Simulation summary

## IrBiAs in #14
HSE06+SOC results
S_undoped(300 K) with DOS scattering: -94 uV/K
S_undoped(600 K) with DOS scattering: -102 uV/K
S_undoped(900 K) with DOS scattering: -98 uV/K

## Ag2CdGeO4 in #82
r2SCAN+SOC results
remark: The undoped crystal's own electrons and holes change the coefficient by 10 μV/K or more up to 10²⁰ per cm³ at 300 K, up to 10²⁰ at 600 K and up to 10²¹ at 900 K, and the second set's often at heavier doping and lower temperature too. Those values, of which some even have their sign reversed, hang on the overlap, and on giving electrons and holes the same relaxation time. r2SCAN can close a real gap. HSE06 gives these bands a gap of 0.83 eV
S_undoped(300 K) with DOS scattering: -100 uV/K
S_undoped(600 K) with DOS scattering: -87 uV/K
S_undoped(900 K) with DOS scattering: -82 uV/K

## Ag6TaVS8 in P-4m2
r2SCAN+SOC results
remark: The undoped crystal's own electrons and holes change the coefficient by 10 μV/K or more up to 10¹⁸ per cm³ at 900 K, and the second set's often at heavier doping and lower temperature too. Those values hang on the gap, and on giving electrons and holes the same relaxation time. r2SCAN usually makes a gap too narrow. HSE06 gives these bands a gap of 1.84 eV
S_undoped(600 K) with DOS scattering: 811 uV/K
S_undoped(900 K) with DOS scattering: 570 uV/K

## RhSnTe in #14
HSE06+SOC results
S_undoped(300 K) with DOS scattering: 481 uV/K
S_undoped(600 K) with DOS scattering: 276 uV/K
S_undoped(900 K) with DOS scattering: 173 uV/K

## SrMgBiF in #129
r2SCAN+SOC results
remark: The undoped crystal's own electrons and holes change the coefficient by 10 μV/K or more up to 10¹⁸ per cm³ at 900 K, and the second set's often at heavier doping and lower temperature too. Those values hang on the gap, and on giving electrons and holes the same relaxation time. r2SCAN usually makes a gap too narrow. HSE06 gives these bands a gap of 0.78 eV
S_undoped(600 K) with DOS scattering: -381 uV/K
S_undoped(900 K) with DOS scattering: -214 uV/K

## In3AsSe3 in #8
HSE06+SOC results
S_undoped(600 K) with DOS scattering: -724 uV/K
S_undoped(900 K) with DOS scattering: -472 uV/K

## Bi4As2S3 in #164
r2SCAN+SOC results
remark: The undoped crystal's own electrons and holes change the coefficient by 10 μV/K or more up to 10¹⁹ per cm³ at 300 K, up to 10²⁰ at 600 K and up to 10²⁰ at 900 K, and the second set's often at heavier doping and lower temperature too. Those values hang on the gap, and on giving electrons and holes the same relaxation time. r2SCAN usually makes a gap too narrow. HSE06 gives these bands a gap of 0.10 eV
S_undoped(300 K) with DOS scattering: -88 uV/K
S_undoped(600 K) with DOS scattering: -84 uV/K
S_undoped(900 K) with DOS scattering: -87 uV/K

## Cu2CdGeTeSe3 in Cm
r2SCAN+SOC results
remark: The undoped crystal's own electrons and holes change the coefficient by 10 μV/K or more up to 10¹⁸ per cm³ at 300 K, up to 10¹⁹ at 600 K and up to 10²⁰ at 900 K, and the second set's often at heavier doping and lower temperature too. Those values, of which some even have their sign reversed, hang on the gap, and on giving electrons and holes the same relaxation time. r2SCAN usually makes a gap too narrow. HSE06 gives these bands a gap of 0.72 eV
S_undoped(300 K) with DOS scattering: -164 uV/K
S_undoped(600 K) with DOS scattering: -82 uV/K
S_undoped(900 K) with DOS scattering: -55 uV/K

## Cu3AsSe3S in Cm
r2SCAN+SOC results
remark: The undoped crystal's own electrons and holes change the coefficient by 10 μV/K or more up to 10²¹ per cm³ at 300 K, up to 10²¹ at 600 K and up to 10²¹ at 900 K, and the second set's often at heavier doping and lower temperature too. Those values hang on the overlap, and on giving electrons and holes the same relaxation time. r2SCAN can close a real gap. HSE06 gives these bands no gap
S_undoped(300 K) with DOS scattering: 19 uV/K
S_undoped(600 K) with DOS scattering: 22 uV/K
S_undoped(900 K) with DOS scattering: 22 uV/K

## Th2Re2Si2C in C2/m
HSE06+SOC results
S_undoped(300 K) with DOS scattering: 14 uV/K
S_undoped(600 K) with DOS scattering: 2 uV/K
S_undoped(900 K) with DOS scattering: -2 uV/K

## Au4SnP10 in #160
HSE06+SOC results
S_undoped(300 K) with DOS scattering: -23 uV/K
S_undoped(600 K) with DOS scattering: -45 uV/K
S_undoped(900 K) with DOS scattering: -50 uV/K

## ZnAl4As4Se in #160
r2SCAN+SOC results
S_undoped(900 K) with DOS scattering: -492 uV/K